- AlB2-type UB2: DFT-r2SCAN bulk modulus 205 GPa; vs measured: bulk modulus 216 GPa
- SnNb6S8 [P-3]: DFT-r2SCAN (remark: metallic, and in good metals electrons carry most of the heat) bulk over shear modulus 1.64, longitudinal sound speed 5.76 km/s, transverse sound speed 3.34 km/s, mean sound speed 3.71 km/s, Debye temperature 420 K, minimum lattice thermal conductivity 1.0 W/(m K)
- Sr2Ir4InGa3 [P-4m2]: DFT-r2SCAN permittivity at 633 nm (ε1) -3.6, permittivity at 633 nm (ε2) 24
- Mg3Pd4Zn [I4/mmm]: DFT-r2SCAN field gradient Vzz (Pd) 2.09 ×10²¹ V/m², field gradient's asymmetry (Pd) 0.23, quadrupole coupling size (Pd) 33.3 MHz, highest NQR line (Pd) 9.89 MHz, field gradient Vzz (Zn) 1.02 ×10²¹ V/m², field gradient's asymmetry (Zn) 0.00
- Ag2ZnSnTe4 [I-42m]: DFT-r2SCAN lattice constant a 6.280 Å, lattice constant c 13.05 Å
- B4NPAs2 [Pm]: DFT-r2SCAN calculated smallest direct gap 0.392 eV
- MgHf3Co4 [R-3m]: DFT-r2SCAN field gradient Vzz (Mg) 0.27 ×10²¹ V/m², field gradient's asymmetry (Mg) 0.00, quadrupole coupling size (Mg) 1.30 MHz, highest NQR line (Mg) 0.390 MHz
- Zr2FePdCu2In2 [P-4m2]: DFT-r2SCAN states at the Fermi level 0.48 per eV per atom
- La3SbN2 [Pmmn]: r²SCAN+SOC (remark: The undoped crystal's own electrons and holes change the coefficient by 10 μV/K or more up to 10¹⁸ per cm³ at 300 K, up to 10¹⁹ at 600 K and up to 10²⁰ at 900 K, and the second set's often at heavier doping and lower temperature too. Those values hang on the gap, and on giving electrons and holes the same relaxation time. r2SCAN usually makes a gap too narrow. HSE06 gives these bands a gap of 0.25 eV) undoped conductivity over relaxation time (a, 300 K) 0.16 ×10¹⁸ per Ω m s, undoped conductivity over relaxation time (a, 600 K) 1.7 ×10¹⁸ per Ω m s, undoped conductivity over relaxation time (a, 900 K) 4.9 ×10¹⁸ per Ω m s, undoped conductivity over relaxation time (b, 300 K) 0.016 ×10¹⁸ per Ω m s, undoped conductivity over relaxation time (b, 600 K) 0.14 ×10¹⁸ per Ω m s, undoped conductivity over relaxation time (b, 900 K) 0.30 ×10¹⁸ per Ω m s
- Ca2Pt3As [R-3m]: DFT-r2SCAN absorption of a small sphere in water (400 to 700 nm) 21 μm²/μm³, absorption of a small sphere in water (700 to 1350 nm) 4.8 μm²/μm³
- Ca4Ga [Pbcm]: DFT-r2SCAN (remark: the magnetic order is undecided) largest atomic moment 0.08 μB, magnetisation 0.05 T, size of the spin polarisation at Fermi level 47 %, lead of parallel spins over the best other order 2 meV per magnetic atom
- Pt4CuAl3 [I4/mmm]: DFT-r2SCAN bulk modulus 210 GPa